DFT results

Sc3Pd4Sn (space group P4/mmm) was studied in DFT (r2SCAN), where its g(EF) equals 0.56 per eV per atom.
a (20-1)-oriented Sr2PtSn2 surface (space group C2/m) (outermost layer Sr, subsurface Sr and Sn) was studied in DFT (r2SCAN), where its vacuum work function equals 2.42 eV.
Within r2SCAN+U, Mo2TcO8 (space group C2/m) is found to have an E_f of -1.84 eV per atom.
Within TPSS, cubic perovskite BaMoO3 (space group Pm-3m) (+3.6% isotropic strain within the (001) plane) is found to have a volume per atom of 14.0 Å³/atom.
Within DFT (r2SCAN), CaAu(SeO3)2 (space group C2/c) is found to have a mh* (∥ b) of 44 m_e.
Within r2SCAN, with faces that a learned potential relaxed and DFT didn't, Cs4MgIn2As4 (space group Pccm) is found to have a 5 nm particle formation energy from slabs optimized with a machine learning potential rather than DFT of -0.585 eV per atom.
Within DFT (r2SCAN), Ba2SiS8O28 (space group P2_1/c) is found to have an E_f of -1.73 eV per atom.
Within hybrid DFT (HSE06), W(Y) in O0.6Y0.4 glass (remark: this method missed its lab check; a learned potential made the glass) is found to have a spread (1σ) across sites of the vertical defect level above Ev for charge -1 to 0 of 0.37 eV.